Computed values

crystal	symmetry	functional	remark	result
Pb₂SnTiO₆	#123	MACE-MPA-0 (machine-learned potential)	-	cell volume (10 atoms) 132.4 Å³
BiInO4	Cmmm	r²SCAN+rVV10	-	cell volume (Z = 2) 158.9 Å³
AgInSe₂ (silver indium diselenide)	#33	r²SCAN	-	cell volume (16 atoms) 449.8 Å³
HfAuZn₁₁	#12	r²SCAN	-	cell volume 387.1 Å³; number of formula units Z 2; volume per atom 14.89 Å³
Mg₂Hg₃Zn₃S₈	#156	PET-OMAD-S (machine-learned potential)	-	cell volume 355.9 Å³; number of formula units Z 1; volume per atom 22.25 Å³
Co₄GeP₃	#11	r²SCAN	-	cell volume (16 atoms) 185.9 Å³
1T-tin(IV) selenide	#164	r²SCAN+rVV10	-	cell volume 78.99 Å³; number of formula units Z 1
SrZnOS	R3m	rev-vdW-DF2	-	cell volume (hexagonal axes, 12 atoms) 233.6 Å³
Ga₂Al₃P₅	#8	MACE-MPA-0+D3(BJ) (machine-learned potential)	-	cell volume (20 atoms) 404.2 Å³
TiCu₂	#191	PET-OMat-S (machine-learned potential)	-	cell volume 39.65 Å³; number of atoms in the cell 3
Nb₂Ti₃Ir	#166	r²SCAN	-	cell volume (hexagonal axes, Z = 3) 303.7 Å³
Ti₂SiGe	#47	GGA-PBEsol	-	cell volume 59.40 Å³; number of formula units Z 1
rock-salt titanium monocarbide	#225	GGA-PBE	-	cell volume (8 atoms) 81.10 Å³
BaBiSbSe₂	#8	r²SCAN	-	cell volume (Z = 2) 367.0 Å³
Pt₂CuAg₅	#139	PET-OMAD-S (machine-learned potential)	-	cell volume 248.5 Å³; number of formula units Z 2
MgMn₆Se₅Te₂	#160	GGA-PBEsol	not the ground state	cell volume (hexagonal axes) 1110 Å³; number of formula units Z 3
Ti3C2Al	P63/mmc	GGA-PBE	-	cell volume (12 atoms) 153.0 Å³; volume per atom 12.75 Å³
ZrNiSn (zirconium nickel tin)	#189	WC	-	cell volume (Z = 3) 158.7 Å³
1T-vanadium diselenide	-	rVV10	-	cell volume 62.70 Å³; number of atoms in the cell 3
AuS (gold monosulfide)	#14	LDA	doubtful: it relaxed to a cell whose proportions differ from the given one's by over 8%	cell volume 147.9 Å³; number of atoms in the cell 8
Ba₂Sc₅Al₃O₂	#139	GGA-PBEsol	-	cell volume (Z = 2) 523.7 Å³
In₅Sn	#65	PET-OMAD-S (machine-learned potential)	-	cell volume (Z = 2) 309.7 Å³; volume per atom 25.80 Å³
Cd₄S₃Te	#115	PET-OMat-S (machine-learned potential)	-	cell volume 227.9 Å³; number of formula units Z 1; volume per atom 28.48 Å³
KGaSi	P-6m2	r²SCAN	-	cell volume (Z = 1) 81.09 Å³
NbV₃Ge₈	#71	r²SCAN	-	cell volume (Z = 2) 358.9 Å³
GaYN2	P4/mmm	GGA-PBE	-	cell volume 51.46 Å³; number of atoms in the cell 4
Ni₂CuAl₃	#123	SevenNet-l3i5 (machine-learned potential)	-	cell volume 74.78 Å³; number of formula units Z 1; volume per atom 12.46 Å³
K₂CdCl₄	#139	PET-OMat-S (machine-learned potential)	-	cell volume (14 atoms) 439.7 Å³
NaOsO3	Pnma	BLYP	-	cell volume 228.2 Å³; number of formula units Z 4
InNb2O5	Cmmm	r²SCAN	-	cell volume (16 atoms) 204.5 Å³
Al₂AsP	#166	LDA	-	cell volume (hexagonal axes, 12 atoms) 200.5 Å³
TaRhZn	#123	r²SCAN	-	cell volume (Z = 4) 181.6 Å³; volume per atom 15.13 Å³